Calculated properties

Within HSE06+SOC, free carriers (electrons) in triclinic Na$_{2}$SnGe$_{2}$O$_{6}$(OH)$_{2}$ (P$\bar{1}$) is found to have a Seebeck coefficient at 600 K and a carrier concentration of 1e+18 cm⁻³ of -470 μV/K, a Seebeck coefficient at 600 K and a carrier concentration of 1e+19 cm⁻³ of -276 μV/K and a Seebeck coefficient at 600 K and a carrier concentration of 1e+20 cm⁻³ of -107 μV/K. Within r²SCAN+SOC, free carriers (electrons) in tetragonal Hf$_{3}$TiO$_{8}$ (I$\bar{4}$2m) is found to have a Seebeck coefficient at 600 K and a carrier concentration of 1e+18 cm⁻³ of -760 μV/K, a Seebeck coefficient at 600 K and a carrier concentration of 1e+19 cm⁻³ of -562 μV/K, a Seebeck coefficient at 600 K and a carrier concentration of 1e+20 cm⁻³ of -364 μV/K and a Seebeck coefficient at 600 K and a carrier concentration of 1e+21 cm⁻³ of -170 μV/K. Free carriers (electrons) in tetragonal PrTeCl (P4/nmm) was studied in r²SCAN+SOC (remark: The undoped crystal's own electrons and holes change the coefficient by 10 μV/K or more up to 10¹⁸ per cm³ at 600 K and up to 10¹⁹ at 900 K, and the second set's often at heavier doping and lower temperature too. Those values hang on the gap, and on giving electrons and holes the same relaxation time. r2SCAN usually makes a gap too narrow. In the DFT code and without spin-orbit coupling, HSE06 gives these bands a gap of 1.01 eV), where its Seebeck coefficient at 600 K and a carrier concentration of 1e+18 cm⁻³ equals -384 μV/K, its Seebeck coefficient at 600 K and a carrier concentration of 1e+19 cm⁻³ equals -276 μV/K and its Seebeck coefficient at 600 K and a carrier concentration of 1e+20 cm⁻³ equals -108 μV/K. Free carriers (electrons) in huntite-type YSc$_{3}$(BO$_{3}$)$_{4}$ was studied in r²SCAN+SOC (remark: The electrons are so heavy that they may hop rather than move in bands, which the calculation assumes), where its Seebeck coefficient at 600 K and a carrier concentration of 1e+18 cm⁻³ equals -823 μV/K, its Seebeck coefficient at 600 K and a carrier concentration of 1e+19 cm⁻³ equals -624 μV/K, its Seebeck coefficient at 600 K and a carrier concentration of 1e+20 cm⁻³ equals -426 μV/K and its Seebeck coefficient at 600 K and a carrier concentration of 1e+21 cm⁻³ equals -224 μV/K. Holes in PbZnF6 (R-3) was studied in HSE06+SOC, where its Seebeck coefficient at 600 K and a carrier concentration of 1e+18 cm⁻³ equals 813 μV/K, its Seebeck coefficient at 600 K and a carrier concentration of 1e+19 cm⁻³ equals 614 μV/K, its Seebeck coefficient at 600 K and a carrier concentration of 1e+20 cm⁻³ equals 416 μV/K and its Seebeck coefficient at 600 K and a carrier concentration of 1e+21 cm⁻³ equals 217 μV/K. Within r²SCAN+SOC, free carriers (electrons) in monoclinic BaSrTiS$_{4}$ (P2$_{1}$/m) is found to have a Seebeck coefficient at 600 K and a carrier concentration of 1e+18 cm⁻³ of -670 μV/K, a Seebeck coefficient at 600 K and a carrier concentration of 1e+19 cm⁻³ of -472 μV/K, a Seebeck coefficient at 600 K and a carrier concentration of 1e+20 cm⁻³ of -274 μV/K and a Seebeck coefficient at 600 K and a carrier concentration of 1e+21 cm⁻³ of -90 μV/K. Within HSE06+SOC, free carriers (electrons) in monoclinic CaLa$_{2}$B$_{10}$O$_{19}$ (C2) (remark: The electrons are so heavy that they may hop rather than move in bands, which the calculation assumes) is found to have a Seebeck coefficient at 600 K and a carrier concentration of 1e+18 cm⁻³ of -795 μV/K, a Seebeck coefficient at 600 K and a carrier concentration of 1e+19 cm⁻³ of -597 μV/K, a Seebeck coefficient at 600 K and a carrier concentration of 1e+20 cm⁻³ of -398 μV/K and a Seebeck coefficient at 600 K and a carrier concentration of 1e+21 cm⁻³ of -198 μV/K. Within HSE06+SOC, holes in In2Te2Se (I41md) is found to have a Seebeck coefficient at 600 K and a carrier concentration of 1e+18 cm⁻³ of 564 μV/K, a Seebeck coefficient at 600 K and a carrier concentration of 1e+19 cm⁻³ of 370 μV/K, a Seebeck coefficient at 600 K and a carrier concentration of 1e+20 cm⁻³ of 207 μV/K and a Seebeck coefficient at 600 K and a carrier concentration of 1e+21 cm⁻³ of 93 μV/K. Positive charge carriers (holes) in monoclinic Pt$_{2}$GeO$_{6}$ (C2/m) was studied in r²SCAN+SOC, where its Seebeck coefficient at 600 K and a carrier concentration of 1e+18 cm⁻³ equals 774 μV/K, its Seebeck coefficient at 600 K and a carrier concentration of 1e+19 cm⁻³ equals 576 μV/K, its Seebeck coefficient at 600 K and a carrier concentration of 1e+20 cm⁻³ equals 378 μV/K and its Seebeck coefficient at 600 K and a carrier concentration of 1e+21 cm⁻³ equals 186 μV/K. Positive charge carriers (holes) in rhombohedral CdGaSbTe (R3m) was studied in r²SCAN+SOC (remark: The undoped crystal's own electrons and holes change the coefficient by 10 μV/K or more up to 10¹⁸ per cm³ at 300 K, up to 10¹⁹ at 600 K and up to 10¹⁹ at 900 K, and the second set's often at heavier doping and lower temperature too. Those values, of which some even have their sign reversed, hang on the gap, and on giving electrons and holes the same relaxation time. r2SCAN usually makes a gap too narrow. HSE06 gives these bands a gap of 0.41 eV), where its Seebeck coefficient at 600 K and a carrier concentration of 1e+18 cm⁻³ equals -35 μV/K, its Seebeck coefficient at 600 K and a carrier concentration of 1e+19 cm⁻³ equals 249 μV/K, its Seebeck coefficient at 600 K and a carrier concentration of 1e+20 cm⁻³ equals 145 μV/K and its Seebeck coefficient at 600 K and a carrier concentration of 1e+21 cm⁻³ equals 51 μV/K. Electrons in Ta3Ga2 (P4/mbm) was studied in r²SCAN+SOC (remark: The undoped crystal's own electrons and holes change the coefficient by 10 μV/K or more up to 10²¹ per cm³ at 300 K, up to 10²¹ at 600 K and up to 10²¹ at 900 K, and the second set's often at heavier doping and lower temperature too. Those values, of which some even have their sign reversed, hang on the overlap, and on giving electrons and holes the same relaxation time. HSE06 gives these bands no gap), where its Seebeck coefficient at 600 K and a carrier concentration of 1e+18 cm⁻³ equals 17 μV/K, its Seebeck coefficient at 600 K and a carrier concentration of 1e+19 cm⁻³ equals 17 μV/K, its Seebeck coefficient at 600 K and a carrier concentration of 1e+20 cm⁻³ equals 17 μV/K and its Seebeck coefficient at 600 K and a carrier concentration of 1e+21 cm⁻³ equals 19 μV/K. Within HSE06+SOC, free carriers (electrons) in cubic Zn$_{4}$P$_{6}$ON$_{12}$ (I$\bar{4}$3m) is found to have a Seebeck coefficient at 600 K and a carrier concentration of 1e+18 cm⁻³ of -660 μV/K, a Seebeck coefficient at 600 K and a carrier concentration of 1e+19 cm⁻³ of -462 μV/K, a Seebeck coefficient at 600 K and a carrier concentration of 1e+20 cm⁻³ of -267 μV/K and a Seebeck coefficient at 600 K and a carrier concentration of 1e+21 cm⁻³ of -87 μV/K. Positive charge carriers (holes) in rhombohedral Ga$_{3}$AlO$_{6}$ (R$\bar{3}$) was studied in r²SCAN+SOC, where its Seebeck coefficient at 600 K and a carrier concentration of 1e+18 cm⁻³ equals 820 μV/K, its Seebeck coefficient at 600 K and a carrier concentration of 1e+19 cm⁻³ equals 621 μV/K, its Seebeck coefficient at 600 K and a carrier concentration of 1e+20 cm⁻³ equals 423 μV/K and its Seebeck coefficient at 600 K and a carrier concentration of 1e+21 cm⁻³ equals 230 μV/K. Within r²SCAN+SOC, free carriers (electrons) in monoclinic GeAsP (P2$_{1}$) (remark: The undoped crystal's own electrons and holes change the coefficient by 10 μV/K or more up to 10¹⁸ per cm³ at 900 K, and the second set's often at heavier doping and lower temperature too. Those values hang on the gap, and on giving electrons and holes the same relaxation time. r2SCAN usually makes a gap too narrow. HSE06 gives these bands a gap of 1.42 eV) is found to have a Seebeck coefficient at 600 K and a carrier concentration of 1e+18 cm⁻³ of -543 μV/K, a Seebeck coefficient at 600 K and a carrier concentration of 1e+19 cm⁻³ of -346 μV/K, a Seebeck coefficient at 600 K and a carrier concentration of 1e+20 cm⁻³ of -166 μV/K and a Seebeck coefficient at 600 K and a carrier concentration of 1e+21 cm⁻³ of -66 μV/K. Within HSE06+SOC, positive charge carriers (holes) in cubic BiIrS (P2$_{1}$3) is found to have a Seebeck coefficient at 600 K and a carrier concentration of 1e+18 cm⁻³ of 620 μV/K, a Seebeck coefficient at 600 K and a carrier concentration of 1e+19 cm⁻³ of 422 μV/K, a Seebeck coefficient at 600 K and a carrier concentration of 1e+20 cm⁻³ of 232 μV/K and a Seebeck coefficient at 600 K and a carrier concentration of 1e+21 cm⁻³ of 80 μV/K. Within r²SCAN+SOC, positive charge carriers (holes) in tetragonal Ba$_{2}$HfO$_{4}$ (I4/mmm) is found to have a Seebeck coefficient at 600 K and a carrier concentration of 1e+18 cm⁻³ of 776 μV/K, a Seebeck coefficient at 600 K and a carrier concentration of 1e+19 cm⁻³ of 577 μV/K, a Seebeck coefficient at 600 K and a carrier concentration of 1e+20 cm⁻³ of 380 μV/K and a Seebeck coefficient at 600 K and a carrier concentration of 1e+21 cm⁻³ of 188 μV/K. Free carriers (electrons) in monoclinic Ba$_{2}$SrCa$_{3}$Te$_{6}$ (C2/m) was studied in HSE06+SOC, where its Seebeck coefficient at 600 K and a carrier concentration of 1e+18 cm⁻³ equals -571 μV/K, its Seebeck coefficient at 600 K and a carrier concentration of 1e+19 cm⁻³ equals -374 μV/K, its Seebeck coefficient at 600 K and a carrier concentration of 1e+20 cm⁻³ equals -186 μV/K and its Seebeck coefficient at 600 K and a carrier concentration of 1e+21 cm⁻³ equals -52 μV/K. Positive charge carriers (holes) in orthorhombic CaLu$_{2}$O$_{4}$ (Cmcm) was studied in r²SCAN+SOC, where its Seebeck coefficient at 600 K and a carrier concentration of 1e+18 cm⁻³ equals 726 μV/K, its Seebeck coefficient at 600 K and a carrier concentration of 1e+19 cm⁻³ equals 528 μV/K, its Seebeck coefficient at 600 K and a carrier concentration of 1e+20 cm⁻³ equals 332 μV/K and its Seebeck coefficient at 600 K and a carrier concentration of 1e+21 cm⁻³ equals 151 μV/K. Within r²SCAN+SOC, free carriers (electrons) in tetragonal Cs$_{2}$SrV$_{4}$O$_{12}$ (P4/mmm) is found to have a Seebeck coefficient at 600 K and a carrier concentration of 1e+18 cm⁻³ of -724 μV/K, a Seebeck coefficient at 600 K and a carrier concentration of 1e+19 cm⁻³ of -526 μV/K, a Seebeck coefficient at 600 K and a carrier concentration of 1e+20 cm⁻³ of -331 μV/K and a Seebeck coefficient at 600 K and a carrier concentration of 1e+21 cm⁻³ of -152 μV/K. Within HSE06, electron transport in cubic TbCs3F6 (Fm-3m) is found to have a Seebeck coefficient at 600 K and a carrier concentration of 1e+18 cm⁻³ of -489 μV/K, a Seebeck coefficient at 600 K and a carrier concentration of 1e+19 cm⁻³ of -293 μV/K and a Seebeck coefficient at 600 K and a carrier concentration of 1e+20 cm⁻³ of -120 μV/K. Free carriers (electrons) in monoclinic Zn(N$_{3}$)$_{2}$ (P2$_{1}$/c) was studied in r²SCAN+SOC (remark: The electrons are so heavy that they may hop rather than move in bands, which the calculation assumes), where its Seebeck coefficient at 600 K and a carrier concentration of 1e+18 cm⁻³ equals -759 μV/K, its Seebeck coefficient at 600 K and a carrier concentration of 1e+19 cm⁻³ equals -560 μV/K, its Seebeck coefficient at 600 K and a carrier concentration of 1e+20 cm⁻³ equals -361 μV/K and its Seebeck coefficient at 600 K and a carrier concentration of 1e+21 cm⁻³ equals -158 μV/K. Within r²SCAN+SOC, positive charge carriers (holes) in cubic ErP (Fm$\bar{3}$m) (remark: The undoped crystal's own electrons and holes change the coefficient by 10 μV/K or more up to 10²⁰ per cm³ at 300 K, up to 10²¹ at 600 K and up to 10²¹ at 900 K, and the second set's often at heavier doping and lower temperature too. Those values, of which some even have their sign reversed, hang on the overlap, and on giving electrons and holes the same relaxation time. r2SCAN can close a real gap. In the DFT code and without spin-orbit coupling, HSE06 gives these bands no gap) is found to have a Seebeck coefficient at 600 K and a carrier concentration of 1e+18 cm⁻³ of -9 μV/K, a Seebeck coefficient at 600 K and a carrier concentration of 1e+19 cm⁻³ of -9 μV/K, a Seebeck coefficient at 600 K and a carrier concentration of 1e+20 cm⁻³ of -7 μV/K and a Seebeck coefficient at 600 K and a carrier concentration of 1e+21 cm⁻³ of 18 μV/K. Within HSE06+SOC, free carriers (electrons) in trigonal InGeTaO$_{6}$ (P$\bar{3}$1c) is found to have a Seebeck coefficient at 600 K and a carrier concentration of 1e+18 cm⁻³ of -478 μV/K, a Seebeck coefficient at 600 K and a carrier concentration of 1e+19 cm⁻³ of -284 μV/K, a Seebeck coefficient at 600 K and a carrier concentration of 1e+20 cm⁻³ of -132 μV/K and a Seebeck coefficient at 600 K and a carrier concentration of 1e+21 cm⁻³ of -89 μV/K. Within HSE06+SOC, positive charge carriers (holes) in monoclinic CaSc$_{2}$Te$_{4}$ (P2/m) is found to have a Seebeck coefficient at 600 K and a carrier concentration of 1e+18 cm⁻³ of 425 μV/K, a Seebeck coefficient at 600 K and a carrier concentration of 1e+19 cm⁻³ of 250 μV/K and a Seebeck coefficient at 600 K and a carrier concentration of 1e+20 cm⁻³ of 114 μV/K. Positive charge carriers (holes) in orthorhombic LaRhO$_{3}$ (Pnma) was studied in HSE06+SOC, where its Seebeck coefficient at 600 K and a carrier concentration of 1e+18 cm⁻³ equals 713 μV/K, its Seebeck coefficient at 600 K and a carrier concentration of 1e+19 cm⁻³ equals 515 μV/K, its Seebeck coefficient at 600 K and a carrier concentration of 1e+20 cm⁻³ equals 321 μV/K and its Seebeck coefficient at 600 K and a carrier concentration of 1e+21 cm⁻³ equals 155 μV/K. Within HSE06+SOC, free carriers (electrons) in zinc-blende GeSi is found to have a Seebeck coefficient at 600 K and a carrier concentration of 1e+18 cm⁻³ of -598 μV/K, a Seebeck coefficient at 600 K and a carrier concentration of 1e+19 cm⁻³ of -400 μV/K, a Seebeck coefficient at 600 K and a carrier concentration of 1e+20 cm⁻³ of -210 μV/K and a Seebeck coefficient at 600 K and a carrier concentration of 1e+21 cm⁻³ of -76 μV/K. Free carriers (electrons) in tetragonal BaHfN$_{2}$ (P4/nmm) was studied in HSE06+SOC, where its Seebeck coefficient at 600 K and a carrier concentration of 1e+18 cm⁻³ equals -522 μV/K, its Seebeck coefficient at 600 K and a carrier concentration of 1e+19 cm⁻³ equals -324 μV/K, its Seebeck coefficient at 600 K and a carrier concentration of 1e+20 cm⁻³ equals -136 μV/K and its Seebeck coefficient at 600 K and a carrier concentration of 1e+21 cm⁻³ equals -57 μV/K. Electrons in WSe2 (P-6m2) was studied in HSE06+SOC, where its Seebeck coefficient at 600 K and a carrier concentration of 1e+18 cm⁻³ equals -628 μV/K, its Seebeck coefficient at 600 K and a carrier concentration of 1e+19 cm⁻³ equals -431 μV/K, its Seebeck coefficient at 600 K and a carrier concentration of 1e+20 cm⁻³ equals -248 μV/K and its Seebeck coefficient at 600 K and a carrier concentration of 1e+21 cm⁻³ equals -122 μV/K. Within HSE06+SOC, free carriers (electrons) in monoclinic YSbF$_{8}$ (P2$_{1}$/m) is found to have a Seebeck coefficient at 600 K and a carrier concentration of 1e+18 cm⁻³ of -569 μV/K, a Seebeck coefficient at 600 K and a carrier concentration of 1e+19 cm⁻³ of -372 μV/K, a Seebeck coefficient at 600 K and a carrier concentration of 1e+20 cm⁻³ of -185 μV/K and a Seebeck coefficient at 600 K and a carrier concentration of 1e+21 cm⁻³ of -55 μV/K. Positive charge carriers (holes) in monoclinic Zn$_{3}$Se$_{2}$S (Cc) was studied in HSE06+SOC, where its Seebeck coefficient at 600 K and a carrier concentration of 1e+18 cm⁻³ equals 617 μV/K, its Seebeck coefficient at 600 K and a carrier concentration of 1e+19 cm⁻³ equals 420 μV/K, its Seebeck coefficient at 600 K and a carrier concentration of 1e+20 cm⁻³ equals 234 μV/K and its Seebeck coefficient at 600 K and a carrier concentration of 1e+21 cm⁻³ equals 97 μV/K. Free carriers (electrons) in cubic TiCoRuAl (F$\bar{4}$3m) was studied in HSE06+SOC, where its Seebeck coefficient at 600 K and a carrier concentration of 1e+18 cm⁻³ equals -715 μV/K, its Seebeck coefficient at 600 K and a carrier concentration of 1e+19 cm⁻³ equals -535 μV/K, its Seebeck coefficient at 600 K and a carrier concentration of 1e+20 cm⁻³ equals -337 μV/K and its Seebeck coefficient at 600 K and a carrier concentration of 1e+21 cm⁻³ equals -146 μV/K. Within HSE06+SOC, free carriers (electrons) in monoclinic ScSbSe$_{3}$ (P2$_{1}$/m) is found to have a Seebeck coefficient at 600 K and a carrier concentration of 1e+18 cm⁻³ of -573 μV/K, a Seebeck coefficient at 600 K and a carrier concentration of 1e+19 cm⁻³ of -375 μV/K, a Seebeck coefficient at 600 K and a carrier concentration of 1e+20 cm⁻³ of -182 μV/K and a Seebeck coefficient at 600 K and a carrier concentration of 1e+21 cm⁻³ of -56 μV/K.